Simulation summary

Within DFT (r2SCAN), ordered Mn$_{2}$Ga$_{0.5}$Al$_{0.5}$ [P$\bar{1}$] is found to have a G of 56 GPa and a modulus of elasticity in tension of 138 GPa.

Within DFT (r2SCAN), LaCuPF [P4/nmm] is found to have a G of 61.3 GPa, a modulus of elasticity in tension of 156 GPa, a Poisson's ratio of 0.27, a D$_{calc}$ of 6.36 g/cm3, a bulk modulus under hydrostatic loading of 112 GPa and a universal anisotropy of 0.27.

YCo$_{2}$Sb$_{2}$ [I4/mmm] was studied in DFT (r2SCAN), where its G equals 41.4 GPa, its modulus of elasticity in tension equals 110 GPa, its Poisson's ratio equals 0.33, its D$_{calc}$ equals 7.76 g/cm3, its bulk modulus under hydrostatic loading equals 107 GPa and its universal anisotropy equals 0.02.

C5H8AgBrN2 [C2/c] was studied in r²SCAN+rVV10, where its G equals 4.0 GPa, its modulus of elasticity in tension equals 11.0 GPa, its Poisson's ratio equals 0.36, its D$_{calc}$ equals 2.53 g/cm3, its bulk modulus under hydrostatic loading equals 13.0 GPa and its universal anisotropy equals 1.8.

Nb$_{4}$C$_{3}$O$_{2}$ [R$\bar{3}$m] was studied in DFT (r2SCAN), where its G equals 88 GPa and its modulus of elasticity in tension equals 211 GPa.

Within DFT (r2SCAN), Hf$_{2}$Mo$_{2}$C$_{3}$ [C2/m] is found to have a G of 131 GPa and a modulus of elasticity in tension of 328 GPa.

Within DFT (r2SCAN), zirconium digermanide [Fddd] is found to have a G of 87 GPa and a modulus of elasticity in tension of 210 GPa.

Within DFT (r2SCAN), Ba10As2Se7 [P21/c] is found to have a G of 18 GPa and a modulus of elasticity in tension of 46 GPa.

Mg$_{3}$In$_{2}$Sn [P4/mmm] was studied in DFT (r2SCAN), where its G equals 18.5 GPa, its modulus of elasticity in tension equals 49.3 GPa, its Poisson's ratio equals 0.33, its D$_{calc}$ equals 5.09 g/cm3, its bulk modulus under hydrostatic loading equals 48.5 GPa and its universal anisotropy equals 0.33.

ordered ScRh$_{2}$Ge$_{0.5}$Si$_{0.5}$ [Amm2] was studied in DFT (r2SCAN), where its G equals 74.6 GPa, its modulus of elasticity in tension equals 196 GPa, its Poisson's ratio equals 0.31, its D$_{calc}$ equals 8.23 g/cm3, its bulk modulus under hydrostatic loading equals 171 GPa and its universal anisotropy equals 0.23.

Ba3Si4P6 [P21/m] was studied in r²SCAN+rVV10, where its G equals 36 GPa and its modulus of elasticity in tension equals 89 GPa.

BiFeSe [Pbca] was studied in DFT (r2SCAN), where its G equals 27.9 GPa, its modulus of elasticity in tension equals 72.4 GPa, its Poisson's ratio equals 0.30, its D$_{calc}$ equals 8.45 g/cm3, its bulk modulus under hydrostatic loading equals 58.8 GPa and its universal anisotropy equals 0.15.

Within DFT (r2SCAN), WCr$_{2}$Si$_{6}$ [C222] is found to have a G of 169 GPa, a modulus of elasticity in tension of 404 GPa, a Poisson's ratio of 0.19, a D$_{calc}$ of 6.87 g/cm3, a bulk modulus under hydrostatic loading of 220 GPa and a universal anisotropy of 0.03.

Within DFT (r2SCAN), LaMgAl [Imma] is found to have a G of 35.1 GPa, a modulus of elasticity in tension of 86.1 GPa, a Poisson's ratio of 0.23, a D$_{calc}$ of 4.24 g/cm3, a bulk modulus under hydrostatic loading of 52.3 GPa and a universal anisotropy of 0.03.

Within DFT (r2SCAN), VMnCo4Ga2 [R-3m] is found to have a G of 102 GPa, a modulus of elasticity in tension of 260 GPa, a Poisson's ratio of 0.27, a D$_{calc}$ of 8.53 g/cm3, a bulk modulus under hydrostatic loading of 189 GPa and a universal anisotropy of 0.90.

Within DFT (r2SCAN), TmRh2Si2 [I4/mmm] is found to have a G of 95.3 GPa, a modulus of elasticity in tension of 241 GPa, a Poisson's ratio of 0.27, a D$_{calc}$ of 8.99 g/cm3, a bulk modulus under hydrostatic loading of 172 GPa and a universal anisotropy of 0.24.

Within DFT-PBEsol, ordered Hf$_{0.2}$Zr$_{0.8}$N [R$\bar{3}$m] is found to have a G of 167 GPa and a modulus of elasticity in tension of 416 GPa.

Within DFT (r2SCAN), MgBeSn$_{2}$P$_{4}$ [I$\bar{4}$] is found to have a G of 39 GPa and a modulus of elasticity in tension of 99 GPa.

zirconium ditelluride [C2/m] was studied in r²SCAN+rVV10, where its G equals 34.2 GPa, its modulus of elasticity in tension equals 87.1 GPa, its Poisson's ratio equals 0.28, its D$_{calc}$ equals 7.19 g/cm3, its bulk modulus under hydrostatic loading equals 61.5 GPa and its universal anisotropy equals 0.49. Experimentally, ZrTe2 (P-3m1) has a density of 6.38 g/cm³.

Within DFT (r2SCAN), BaGeO3 [P-1] is found to have a G of 25 GPa and a modulus of elasticity in tension of 65 GPa.

Within DFT (r2SCAN), LiNbCoAl [F$\bar{4}$3m] is found to have a G of 102 GPa, a modulus of elasticity in tension of 251 GPa, a Poisson's ratio of 0.23, a D$_{calc}$ of 5.95 g/cm3, a bulk modulus under hydrostatic loading of 155 GPa and a universal anisotropy of 0.12.

Within DFT (r2SCAN), Sr$_{2}$Rh$_{2}$Cu [Immm] is found to have a G of 29.7 GPa, a modulus of elasticity in tension of 78.1 GPa, a Poisson's ratio of 0.31, a D$_{calc}$ of 6.66 g/cm3, a bulk modulus under hydrostatic loading of 67.5 GPa and a universal anisotropy of 0.56.

Within DFT (r2SCAN), Sc$_{4}$Co$_{2}$NiGa [R$\bar{3}$m] is found to have a G of 63.8 GPa, a modulus of elasticity in tension of 157 GPa, a Poisson's ratio of 0.23, a D$_{calc}$ of 5.35 g/cm3, a bulk modulus under hydrostatic loading of 98.2 GPa and a universal anisotropy of 0.18.

LaThH$_{4}$ [I4$_{1}$/amd] was studied in DFT (r2SCAN), where its G equals 38 GPa and its modulus of elasticity in tension equals 99 GPa.

Within DFT (r2SCAN), Ca3Al2O6 [R-3] is found to have a G of 55 GPa and a modulus of elasticity in tension of 143 GPa. In the lab, Ca3Al2O6 (Pa-3) shows a Young's modulus of 145 GPa.

Within DFT (r2SCAN), La$_{2}$GeS [I4$_{1}$/amd] is found to have a G of 41 GPa and a modulus of elasticity in tension of 101 GPa.

spinel magnesium chromite was studied in r²SCAN+U, where its G equals 76.7 GPa, its modulus of elasticity in tension equals 202 GPa, its Poisson's ratio equals 0.32, its D$_{calc}$ equals 4.39 g/cm3, its bulk modulus under hydrostatic loading equals 187 GPa and its universal anisotropy equals 0.47. In experiments on it, the density is 4.415 g/cm³ (cubic spinel, specific gravity) and the bulk modulus is 189 GPa (spinel).

Within DFT (r2SCAN), Y$_{3}$Ag$_{2}$In [P4/mmm] is found to have a G of 30.5 GPa, a modulus of elasticity in tension of 79.8 GPa, a Poisson's ratio of 0.31, a D$_{calc}$ of 6.68 g/cm3, a bulk modulus under hydrostatic loading of 69.1 GPa and a universal anisotropy of 0.51.

Y$_{3}$Mg$_{3}$PdCuZn [P$\bar{6}$] was studied in DFT (r2SCAN), where its G equals 25.7 GPa, its modulus of elasticity in tension equals 68.0 GPa, its Poisson's ratio equals 0.32, its D$_{calc}$ equals 4.85 g/cm3, its bulk modulus under hydrostatic loading equals 64.4 GPa and its universal anisotropy equals 1.0.

C$_{20}$H$_{22}$Mo$_{2}$N$_{2}$O$_{8}$ [P$\bar{1}$] was studied in r²SCAN+rVV10, where its G equals 7.7 GPa, its modulus of elasticity in tension equals 19.5 GPa, its Poisson's ratio equals 0.26, its D$_{calc}$ equals 1.97 g/cm3, its bulk modulus under hydrostatic loading equals 12.8 GPa and its universal anisotropy equals 3.9.

Within DFT (r2SCAN), Th2Mn3Ni7 [P-62m] is found to have a G of 57 GPa and a modulus of elasticity in tension of 150 GPa.

CuGeAsTe [Pmn2$_{1}$] was studied in r²SCAN+rVV10, where its G equals 30 GPa and its modulus of elasticity in tension equals 79 GPa.